Calculations on Mg<sub>3</sub>PtAg in Cmcm with r²SCAN yield a Mg–Pt nearest-neighbor distance of 2.72 Å and a Mg–Ag nearest-neighbor distance of 2.75 Å.